Simulation summary

With r2SCAN, we obtain for TiGe (Cmcm) a density of 6.263 g/cc, an average nearest-neighbour interatomic distance of 2.560 Å, an a-axis lattice constant of 3.620 Å, a lattice parameter b of 9.569 Å, a c of 3.689 Å and an average nearest-neighbor distance at the 7-coordinate Ti site of 2.682 Å. In experiments on TiGe (orthorhombic, Pmm2), the density is 5.86 g/cm³. With r2SCAN, we obtain for Lu2HgO4 (C2/m) a density of 10.39 g/cc, an energy relative to competing phases of 17 meV atom⁻¹ and a cohesive energy of 5.78 eV/atom. With r²SCAN+rVV10, we obtain for Fe4CoNiPd2Al8 (I4/mmm) a density of 6.38 g/cc, an energy relative to competing phases of 28 meV atom⁻¹, a cohesive energy of 4.75 eV/atom and a DOS at E_F of 0.27 per eV per atom. With r²SCAN+rVV10, we obtain for YTiGe (I4/mmm) a density of 5.53 g/cc, an energy relative to competing phases of -48 meV atom⁻¹, a cohesive energy of 5.27 eV/atom and a DOS at E_F of 0.44 per eV per atom. Calculations on Sc2Os3Ge (R-3m) with r2SCAN yield a density of 12.28 g/cc, an energy relative to competing phases of 174 meV atom⁻¹, a cohesive energy of 6.43 eV/atom and a DOS at E_F of 0.82 per eV per atom. Calculations on a-Al18.2Si14.5La4.5O62.9 with a learned potential yield a density of 3.076 g/cc, an atomic number density ρ_0 of 73.462 atoms/nm³ and an average cation CN of 4.514. Calculations on Be4MnO5 (R3m) with r²SCAN+U yield a density of 3.64 g/cc and an energy relative to competing phases of 115 meV atom⁻¹. With r2SCAN, we obtain for rock salt TiC a density of 4.91 g/cc, an energy relative to competing phases of -48 meV atom⁻¹, a cohesive energy of 7.13 eV/atom and a DOS at E_F of 0.12 per eV per atom. In the lab, it shows a density of 4.9 g/cm³ (fibre) and a cohesive energy of 7.07 eV per atom (sum of elemental cohesive energies and formation heat). With r²SCAN+rVV10, we obtain for a-GeTeSe (atomic ratio Ge:Te:Se = 48:25:27) (remark: a learned potential made the glass) a density of 5.16 g/cc. With PBEsol, we obtain for Mn4FePt3 (Pmmm) a density of 13.18 g/cc, an average nearest-neighbour interatomic distance of 2.562 Å, an a-axis lattice constant of 3.224 Å, a lattice parameter b of 4.116 Å, a c of 8.172 Å and a mean first-shell distance at the Pt site of 2.704 Å. With r²SCAN+rVV10, we obtain for CrTi2O7 (P-1) a density of 3.52 g/cc and a cohesive energy of 6.01 eV/atom. With r2SCAN, we obtain for MgCd2BeTe4 (Pm) a density of 5.069 g/cc, an average nearest-neighbour interatomic distance of 2.646 Å, an a-axis lattice constant of 7.320 Å, a lattice parameter b of 4.421 Å, a c of 7.779 Å and a β (conventional cell) of 90.00 deg. Calculations on ordered Y2In0.5Ga1.5Se (Pm) with r2SCAN yield a density of 5.976 g/cc, an average nearest-neighbour interatomic distance of 2.763 Å, an a-axis lattice constant of 7.269 Å, a lattice parameter b of 4.186 Å, a c of 8.024 Å and a β (conventional cell) of 107.6 deg. Calculations on KMgBi (P4/nmm) with r²SCAN+rVV10 yield a density of 4.57 g/cc, an energy relative to competing phases of -153 meV atom⁻¹ and a cohesive energy of 2.38 eV/atom. Calculations on ErRhS3 (Pnma) with r2SCAN yield a density of 6.81 g/cc and an energy relative to competing phases of 54 meV atom⁻¹. With r²SCAN+D3(BJ), we obtain for Ag3Cl4F2 (Imm2) a density of 4.439 g/cc, an average nearest-neighbour interatomic distance of 2.264 Å, an a-axis lattice constant of 5.837 Å, a lattice parameter b of 10.54 Å, a c of 6.125 Å and an average distance d_avg from F to the 2 nearest atoms of 2.133 Å. With r²SCAN+U, we obtain for orthorhombic ErVO3 a density of 8.05 g/cc. Calculations on La3Hf4N3 (P-3) with r2SCAN yield a density of 9.53 g/cc, an energy relative to competing phases of 52 meV atom⁻¹, a cohesive energy of 6.30 eV/atom and a DOS at E_F of 0.56 per eV per atom. With PBEsol, we obtain for Zr2TiAu (P4/mmm) a density of 9.160 g/cc, an average nearest-neighbour interatomic distance of 2.970 Å, an a-axis lattice constant of 3.116 Å, a c of 7.979 Å and an average nearest-neighbor distance at the 12-coordinate Au site of 3.017 Å. With r2SCAN, we obtain for Mg3Ni3Rh8Ga2 (Pm-3m) a density of 9.33 g/cc, an energy relative to competing phases of 62 meV atom⁻¹, a cohesive energy of 4.64 eV/atom and a DOS at E_F of 0.37 per eV per atom. Calculations on CoGaB amorphous alloy (atomic ratio Co:Ga:B = 70:5:25) with r2SCAN (remark: a learned potential made the glass) yield a density of 8.20 g/cc. With r2SCAN, we obtain for WPtP amorphous alloy (atomic ratio W:Pt:P = 74:8:18) (remark: a learned potential made the glass) a density of 16.8 g/cc. With r²SCAN+rVV10, we obtain for a-Ta19.2Ba7.5Si5.9O67.4 (remark: a learned potential made the glass) a density of 6.39 g/cc. With r2SCAN, we obtain for Zr4ZnGa3 (Imm2) a density of 6.92 g/cc, an energy relative to competing phases of 28 meV atom⁻¹, a cohesive energy of 4.69 eV/atom and a DOS at E_F of 0.69 per eV per atom. With r²SCAN+rVV10, we obtain for Sr3MgTe4 (P4/mmm) a density of 4.78 g/cc, an energy relative to competing phases of 78 meV atom⁻¹ and a cohesive energy of 3.92 eV/atom. Calculations on In2NbO3 (P21/c) with r2SCAN yield a density of 6.15 g/cc, a cohesive energy of 5.22 eV/atom and a DOS at E_F of 0.09 per eV per atom. Calculations on Sr4Pt5Cd (C2/m) with PBEsol yield a density of 10.29 g/cc and a DOS at E_F of 0.45 per eV per atom. With r²SCAN+U, we obtain for Li5VSi2O8 (C2) a density of 2.67 g/cc and an energy relative to competing phases of 57 meV atom⁻¹. With r2SCAN, we obtain for RhCu8 (I4/mmm) a density of 9.60 g/cc, an energy relative to competing phases of 7 meV atom⁻¹, a cohesive energy of 4.06 eV/atom and a DOS at E_F of 0.39 per eV per atom. With r2SCAN, we obtain for CaMg34B70 (P6/m) a density of 2.67 g/cc, an energy relative to competing phases of 19 meV atom⁻¹, a cohesive energy of 4.88 eV/atom and a DOS at E_F of 0.22 per eV per atom. Calculations on TiVI6 (P-31m) with r2SCAN yield a density of 4.63 g/cc, an energy relative to competing phases of 4 meV atom⁻¹ and a cohesive energy of 2.99 eV/atom. Calculations on Ta2RuSi (P42/n) with r2SCAN yield a density of 13.05 g/cc, an energy relative to competing phases of 51 meV atom⁻¹, a cohesive energy of 7.28 eV/atom and a DOS at E_F of 0.47 per eV per atom.